chalcopyrite cadmium silicon arsenide, native Si interstitial (Si(i)), optimal growth conditions for forming the defect
functional: r²SCAN with HSE06 band edges
formation energy E_f of the defect with charge -2 for a Fermi level at the top of the valence band: 6.52 eV

tetragonal silicon disulfide in I-42d, #122, Al substituting for Si (AlSi), optimal growth conditions for forming the defect
functional: r²SCAN with HSE06 band edges
remark: further charges may be stable
formation energy E_f of the defect with charge +2 for a Fermi level at the top of the valence band: 1.25 eV
formation energy E_f of the defect with charge +1 for a Fermi level at the top of the valence band: 1.35 eV
formation energy E_f of the defect with charge 0 for a Fermi level at the top of the valence band: 1.18 eV
formation energy E_f of the defect with charge -1 for a Fermi level at the top of the valence band: 2.12 eV

Mg4P6N12S in I-43m, Si on N's site, in the growth that favours it most
functional: r²SCAN with HSE06 band edges
formation energy E_f of the defect with charge +2 for a Fermi level at the top of the valence band: 1.60 eV
formation energy E_f of the defect with charge +1 for a Fermi level at the top of the valence band: 2.85 eV
formation energy E_f of the defect with charge 0 for a Fermi level at the top of the valence band: 6.11 eV
formation energy E_f of the defect with charge -1 for a Fermi level at the top of the valence band: 10.18 eV

rutile tin dioxide in P4_2/mnm, #136, Cl substituting for O (ClO), optimal growth conditions for forming the defect
functional: r²SCAN with HSE06 band edges
remark: further charges may be stable
formation energy E_f of the defect with charge 0 for a Fermi level at the top of the valence band: 2.78 eV